Crystal; Symmetry; System; Theory; Remark; Result
monoclinic BaMgMnF7; #14; -; r2SCAN+U shifted to the HSE06 gap; -; "static index of refraction (electronic only) 1.52; electronic dielectric constant 2.32; real refractive index (589 nm) 1.54; static electronic birefringence 0.059; birefringence value (Δn) at λ = 589 nm 0.063; Abbe number V_d 61"
HfSiO4; I41/amd; F on O's site; hybrid DFT (HSE06); "the host may rearrange around F_O(-1); shallow levels aren't counted"; min. stable charge state -1 e
tetragonal CdPt4S5; #119; -; hybrid DFT (HSE06); -; "calculated E_g^dir 1.96 eV; calculated SOC-corrected band gap 1.68 eV"
cubic Zn3Ge; #221; -; hybrid DFT (HSE06); -; lowest Γ-point phonon frequency excluding acoustic modes (imaginary reported as negative) 78.98 cm^-1
hexagonal PdGaO2; #194; -; DFT (r2SCAN); -; "single-crystal elastic constant C11 289 GPa; single-crystal elastic constant C12 114 GPa; single-crystal elastic constant C13 98.2 GPa; single-crystal elastic constant C33 578 GPa; single-crystal elastic constant C44 44.2 GPa"
tetragonal HfAuAg; #107; -; DFT (LDA); -; volume 17.4 Å³/atom
a-(Nb2O5)0.504(HfO2)0.346(PbO)0.15; -; -; DFT (r2SCAN); a learned potential made the glass; static dielectric constant 20.907
iron metagermanate clinopyroxene; -; 300 K; r2SCAN+U; -; "lattice contribution to the thermal conductivity 7.4 W/(m K); κ_lat without phonon-isotope scattering 7.5 W/(m K); κ_lat (grain size 100 nm) 4.8 W/(m K); thermal diffusivity of the lattice 2.7 mm²/s; constant-volume heat capacity 2.70 MJ/(m³ K); anharmonic phonon linewidth as a percentage of phonon frequency (weighted by heat capacity) 1.7"
cubic InAl3As4; #215; 600 K; DFT (r2SCAN); -; "lattice contribution to the thermal conductivity 13 W/(m K); κ_lat without phonon-isotope scattering 13 W/(m K); κ_lat (grain size 100 nm) 6.6 W/(m K); thermal diffusivity of the lattice 7.9 mm²/s; constant-volume heat capacity 1.67 MJ/(m³ K); anharmonic phonon linewidth as a percentage of phonon frequency (weighted by heat capacity) 0.95"
orthorhombic TaRh2; #65; (001) plane strained biaxially by +0.8%; DFT (r2SCAN); -; "lattice constant a 3.943 Å; lattice parameter b 12.09 Å; c-axis length 3.777 Å; mass density 14.27 g/cm3; average nearest-neighbor distance ⟨d_NN⟩ 2.689 Å; shortest bond length from Ta to its first coordination sphere 2.651 Å"
orthorhombic Ru6ZnSi5(011) slab; #71; top layer half a plane of Zn, then Ru; DFT (r2SCAN); -; WF 4.29 eV
Co2GaF7; P21212; -; r2SCAN+U; -; "mass density 4.69 g/cm3; formation energy ΔE_cp relative to the most competing phases 14 meV atom⁻¹"
orthorhombic V6MoRu5; #65; -; DFT (r2SCAN); metallic, and in good metals electrons carry most of the heat; "Pugh's ratio B/G 2.19; compressional wave velocity 6.59 km/s; transverse speed of sound 3.51 km/s; average sound velocity 3.92 km/s; Debye characteristic temperature 490 K; κ_min 1.3 W/(m K)"
a-(TiO2)0.575(Ta2O5)0.149(ZrO2)0.276; -; -; r2SCAN+rVV10; "a learned potential made the glass; this method failed its lab check; its conductivities tend to be low"; "Allen–Feldman thermal conductivity κ_AF at 300 K 0.945 W/(m K); thermal diffusivity coefficient at 300 K 0.377 mm²/s"
cubic SrCaAlNbO6; #216; -; hybrid DFT (HSE06); -; calculated E_g 4.61 eV
Cr0.5V0.5O2; #65; disordered solid solution; r2SCAN+U; The cell didn't keep the structure that is given, since the atoms of one kind of site moved 0.22 Å together, so its values are those of a distorted form; "mixing enthalpy -49.8 meV atom⁻¹; mixing enthalpy interaction parameter -0.597 eV per shared site; net spin magnetic moment per atom 0.50 μ_B/atom; mass density 4.67 g/cm3; excess volume relative to Vegard's law 2.4 %"